Calculated properties

With DFT-r2SCAN, we obtain for CaMgSe2 [#166] a nearest neighbours (Mg–Se) of 2.78 Å and a nearest neighbours (Ca–Se) of 2.93 Å. With DFT-r2SCAN, we obtain for the 119Sn nuclear gamma resonance (NGR) spectrum of Ca3Au4Sn4 [#71] an isomer shift against CaSnO3 or SnO2 (Sn) of 2.11 mm/s, a quadrupole splitting (Sn) of -0.41 mm/s, a field gradient Vzz (Sn) of 4.65 ×10²¹ V/m² and a field gradient's asymmetry (Sn) of 0.59. With DFT-r2SCAN, we obtain for PtAgF6 [#148] a lattice constant a of 5.065 Å, a lattice constant c of 14.68 Å, a density of 6.366 g/cm³, a mean distance to the nearest neighbour of 1.977 Å, a shortest distance from Ag to its first shell of neighbours of 2.267 Å and a longest distance from Ag to its first shell of neighbours of 2.267 Å. With DFT-HSE06, we obtain for Cs3Pb2Br9 [#164] a computed band gap of 0.00 eV. With r²SCAN + spin-orbit coupling, we obtain for electron transport in cubic antiperovskite Rb3OBr (remark: The undoped crystal's own electrons and holes change the coefficient by 10 μV/K or more up to 10¹⁸ per cm³ at 900 K, and the second set's often at heavier doping and lower temperature too. Those values hang on the gap, and on giving electrons and holes the same relaxation time. r2SCAN usually makes a gap too narrow. HSE06 gives these bands a gap of 1.61 eV) a Seebeck coefficient at 600 K (doping 1e+18 per cm³) of -456 μV/K, a Seebeck coefficient at 600 K (doping 1e+19 per cm³) of -262 μV/K and a Seebeck coefficient at 600 K (doping 1e+20 per cm³) of -101 μV/K. Calculations on a random solid solution of InxCa1−xTe (x = 0.5) [#225] with r²SCAN+rVV10 yield a formation energy of -1.09 eV per atom. With DFT-HSE06, we obtain for NaVOF4·H2O [#33] a computed band gap of 5.16 eV. With r²SCAN+DMFT at 600 K, we obtain for Be2V(PO4)2 [#14] a magnetic ions' share of the states at the poorer edge of the gap by DMFT, taken as 0 if there is no gap or a wide band sets it of 77 %. With SevenNet-l3i5 (machine-learned potential), we obtain for CrMo2Ir6Zn3 [#65] a lowest optical phonon at the zone centre (negative if imaginary) of 72.33 cm⁻¹. Calculations on Nb3B4 (010) [#71] (d_slab = 8.2 Å) with DFT-HSE06 yield a density of states within about 0.2 eV of the Fermi level of 0.391 states/eV per atom. With DFT-r2SCAN, we obtain for Sr4Mg3Zn [#123] (remark: metallic, and in good metals electrons carry most of the heat) a bulk over shear modulus of 1.63, a longitudinal sound speed of 3.71 km/s, a transverse sound speed of 2.15 km/s, a mean sound speed of 2.39 km/s, a Debye temperature of 218 K and a minimum lattice thermal conductivity of 0.42 W/(m K). Calculations on C on N's site next to Li on Ga's site in wurtzite GaN [P63mc] with DFT-HSE06 (remark: C_N–Li_Ga(+5) can rearrange into a lower defect; C_N–Li_Ga(+5) may not be converged; C_N–Li_Ga can rearrange into a lower defect; shallow levels aren't counted) yield a highest stable charge of 5 e.